Simulation summary

Task: estimate the r²SCAN+U result for MnTa2O6 (space group Pbcn, no. 60).
Answer: max. phonon frequency 877 cm^-1, average phonon wavenumber 368 cm^-1, θ_D (from mean phonon frequency) 707 K, maximum phonon gap width Δω_max 0 cm^-1, ZPVE 68.5 meV/atom and c_V(298 K) 0.330 J g⁻¹ K⁻¹

Task: estimate the r²SCAN+rVV10 result for C2H5Li2NO6S (space group Pna21, no. 33).
Answer: max. phonon frequency 3393 cm^-1, highest zone-centre LO frequency 3393 cm^-1, average phonon wavenumber 931 cm^-1, θ_D (from mean phonon frequency) 1787 K, maximum phonon gap width Δω_max 1345 cm^-1 and ZPVE 173.2 meV/atom